Ga3PN2 (space group Cmc21) | r2SCAN | unit cell volume 332.5 Å³ | number of formula units Z 4
SnSi4 (space group I-4m2) | PET-MAD-S 1.6 (machine-learned potential) | cell volume V (20 atoms) 455.8 Å³
NiAs-type PtBi (space group P63/mmc) | rev-vdW-DF2 | volume of the conventional unit cell (Z = 2) 96.07 Å³
GeBi2Te4 (space group R3m) | rVV10 | unit-cell volume (hexagonal axes, Z = 3) 717.0 Å³ | volume per atom 34.14 Å³
Ti2ZrCN2 (space group I4mm) | PBEsol | conventional cell volume 125.7 Å³ | number of formula units Z 2 | volume per atom 10.47 Å³
wurtzite BeTe (space group P63mc) | PBEsol | volume of the unit cell 88.35 Å³ | number of atoms in the cell 4
RhCu4 (space group I4/m) | PBEsol | cell volume (Z = 2) 118.6 Å³
Zn3SeS2 (space group Imm2) | HSE06 | unit-cell volume (12 atoms) 251.6 Å³
fcc Ca (space group Fm-3m) | PBEsol | cell volume V (4 atoms) 162.4 Å³
Ca6SSe3Te2 (space group C2/m) | HSE06 | unit cell volume 667.6 Å³ | number of atoms in the cell 24
Sn2Sb2Te4Se (space group Cm) | HSE06 | volume of the unit cell 588.4 Å³ | number of atoms in the cell 18
Ca2Ga2GeO7 (space group P21) | r2SCAN | volume of the conventional unit cell (24 atoms) 322.8 Å³ | volume per atom 13.45 Å³